Simulation summary

Calculations on Bi2SbTe3 [P-3m1] with r2SCAN+rVV10 yield a Bi 6s orbital occupancy per atom of 1.9, a normalized first moment of the occupied Bi 6s projected density of states about EF of -11.07 eV, a Bi 6p orbital occupancy per atom of 2.9, a normalized first moment of the occupied Bi 6p projected density of states about EF of -3.22 eV, a Sb 5s orbital occupancy per atom of 1.9 and a normalized first moment of the occupied Sb 5s projected density of states about EF of -9.36 eV. With r²SCAN, we obtain for Rh₂TiMg [Fm3̄m] an ε″ (interband, 0.5 eV) of 92, an ε″ (interband, 0.75 eV) of 78, an ε″ (interband, 1 eV) of 52, an ε″ (interband, 1.25 eV) of 36, an ε″ (interband, 1.5 eV) of 25 and an ε″ (interband, 2 eV) of 13. With r²SCAN, we obtain for InIrRhTi [F4̄3m] an abs. cross section per particle volume (small sphere in water, 400–700 nm) of 8.0 μm²/μm³ and an abs. cross section per particle volume (small sphere in water, 700–1350 nm) of 4.4 μm²/μm³. With PBEsol+DMFT at 600 K with a fixed double counting, paramagnetic, we obtain for Co₈Si [I4/mmm] (double counting: fixed, bands: pbesol, kelvin: 600) a DMFT spectral gap in the paramagnetic state of 0.0 eV, a DMFT mass renormalization of 2.04, a Sommerfeld coefficient γ per formula unit from DMFT of 127.2 mJ/(mol K²), a maximum persistent local moment μ_loc (one Cartesian component, paramagnetic DMFT) of 0.66 μ_B and a largest single-axis instantaneous local moment from dynamical mean-field theory of 1.57 μ_B. With Boltzmann equation in r2SCAN, we obtain for VSnO₄ [I4₁md] (temperature: 300) (remark: without scattering by spins) a mean κ_lat at T = 300 K obtained by solving the phonon Boltzmann equation with r2SCAN force constants of 2.85 W/(m·K), a minimum over directions of the r2SCAN lattice thermal conductivity (LTC) at 300 K of 2.83 W/(m·K) and a lattice thermal conductivity anisotropy κ_max/κ_min at 300 K (r2SCAN) of 1.02. With r²SCAN, we obtain for Al₂Ga₂AsSb₃ [R3m] (remark: without LO-TO splitting) an ω_max(Γ) of 358 cm^-1. With r²SCAN, we obtain for Sn₅Zn₃Sr₂ [Ibam] a Sr 4d projected DOS at the Fermi level (states/eV per Sr atom) of 0.17, a Zn 3d projected DOS at the Fermi level (states/eV per Zn atom) of 0.008, a Sn 5s projected DOS at the Fermi level (states/eV per Sn atom) of 0.064 and a Sn 5p projected DOS at the Fermi level (states/eV per Sn atom) of 0.31. With HSE06, we obtain for Cd₃O₂S [Cc] a volume of 18.8 Å³/atom. Calculations on PbLiBr₃ [P2₁/m] with r²SCAN yield a direction-averaged optical dielectric constant of 3.663 and a mean long-wavelength refractive index of 1.914. With r²SCAN, we obtain for the (001) surface plane of Be₂Mo₂Ta [P4/mbm] a γ_surf of 3.74 J m⁻². With LDA, we obtain for COS [R3m] (at p = 8 GPa) a volume of 13.4 Å³/atom. Calculations on ZnSnSb₂(110) with a CuAl₂(211) overlayer with r2SCAN+rVV10 yield a minimum distance across the interface d_min of 2.39 Å and an interface dipole barrier of -0.23 eV. With r2SCAN+rVV10, we obtain for CeKSiS₄ [P2₁/m] a mean Bader charge on potassium atoms of 0.85 e, a mean Bader charge on cerium atoms of 1.92 e, a mean Bader charge on silicon atoms of 2.71 e and a mean Bader charge on sulfur atoms of -1.37 e. Calculations on Rb4CeTb3S8 [R-3m] with r2SCAN+rVV10 yield a Ce site magnetic moment without the 4f moments on Tb of 0.99 μ_B. Calculations on 1T-PtSe₂ with r2SCAN+rVV10 yield a √⟨u²⟩ per Cartesian component for Pt at 298 K of 0.073 Å and a √⟨u²⟩ per Cartesian component for Se at 298 K of 0.080 Å. With r2SCAN+rVV10, we obtain for N₂H₈PO₃F [Pna2₁] a theoretical density of 1.69 g cm⁻³. With r2SCAN+rVV10 with HSE06 band edges, we obtain for Pnma Co2Si(001) on P-4m2 AlInP2(100) [zincblende (110)] (remark: this method failed a lab check: a barrier's change between two metals on one substrate) an n-type Schottky barrier height of 1.18 eV and a p-type Schottky barrier height of 1.01 eV. With HSE06, we obtain for AgAuTe4 [P2/c] an orientation-averaged shear modulus G of 17.6 GPa, an orientation-averaged Young's modulus of 43.8 GPa, an isotropic transverse contraction ratio of 0.245, a c11 of 58.0 GPa, a c12 of 20.8 GPa and a c13 of 19.6 GPa. Calculations on FeMnS₂ [P4̄m2] (T = 600 K) with r2SCAN+rVV10 yield a median vg of heat-carrying phonons along the κ_max direction of 2.3 km/s and a median relaxation time of heat-carrying phonons along the highest-κ direction of 7.1 ps. Calculations on Cr4ZnGaN2 [P-6m2] with r²SCAN yield a total magnetic moment per atom of 0.00 μ_B/atom. With r2SCAN+rVV10, we obtain for NpY₂Cs₂S₆ [C2/m] an electron density-of-states effective mass of 7.4 mₑ, a NC (300 K) of 5e+20 per cm³, an E(next same-spin CB) − E(lowest CB) of 0.00 eV, a mh of 7.6 mₑ, an effective hole mass for density of states calculations of 8.6 mₑ and an effective density of states in the valence band at 300 K of 6.3e+20 per cm³. Calculations on CaGeSiO₅ [C2/c] with r²SCAN yield a Ge quadrupolar coupling constant CQ (absolute value) of 58.5 MHz, a highest nuclear quadrupole resonance frequency of germanium of 9.74 MHz, a Vzz(Si) of -0.97 ×10²¹ V/m² and an asymmetry parameter η of the Si EFG tensor of 0.10. Calculations on a titanium vacancy in Ti₂HfCaO₇ [P1̄] (Wyckoff position 2i (0.08, 0.48, 0.25)) with r2SCAN with HSE06 band edges yield a transition level ε(4-/3-) measured from the VBM of 1.78 eV and a transition level ε(4-/3-) measured down from the CBM of 2.85 eV. Calculations on FeV₁₀ [C2/m] with r²SCAN yield a total magnetic moment per atom of 0.14 μ_B/atom. Calculations on AuNiLa [P2₁/c] with r²SCAN yield an avg. Bader vol. (La) of 21.4 Å^3, an avg. Bader vol. (Ni) of 16.1 Å^3 and an avg. Bader vol. (Au) of 24.3 Å^3. Calculations on BCl [P4₂/nmc] (at p = 1 GPa) with HSE06+BSE yield a ground-state direct-exciton binding energy of 2.199 eV and a photon energy of the first optically allowed exciton resonance of 3.295 eV. With r²SCAN, we obtain for ZrBaGeO₅ [C2/c] a dimensionless Fröhlich coupling strength for electrons of 2.71, an e⁻ polaron binding energy of 166 meV, an electron polaron mass of 1.0 mₑ and a ⟨ħω_LO⟩ of 59 meV. With r2SCAN+rVV10 and r2SCAN, we obtain for SrCl₂·6H₂O [P321] (remark: signs depend on the cell's orientation) a piezoelectric strain tensor component d11 of -0.4 pC/N and a piezoelectric strain tensor component d14 of 1.6 pC/N. Calculations on Mo substituting for W (site 2 of 3) in TaW3N4 [Pmm2] (1 in 12) with HSE06 (remark: doubtful: the cell isn't fully relaxed) yield an electronic density of states near the Fermi level (within about 0.4 eV) of 0.358 states/eV per atom. Calculations on Ti₃BTe [P2₁/m] with r²SCAN yield a Ti 3d projected DOS at the Fermi level (states/eV per Ti atom) of 0.95, a B 2p projected DOS at the Fermi level (states/eV per B atom) of 0.088, a Te 5s projected DOS at the Fermi level (states/eV per Te atom) of 0.013 and a Te 5p projected DOS at the Fermi level (states/eV per Te atom) of 0.061. With r²SCAN, we obtain for K2Mg5In3 [I4/mmm] a wavelength of the reflectance dip of 540 nm and a reflectance at the dip minimum of 60 %. Experiment gives Nb2SrO6 (P21/c) a density of 5.174 g/cm³ (from XRD lattice parameters). Calculations on Nb₂SrO₆ [C2/m] with r²SCAN yield a convex hull distance ΔE_hull of 23 meV atom⁻¹, a cohesive energy of 6.63 eV atom⁻¹ and a theoretical density of 4.63 g cm⁻³.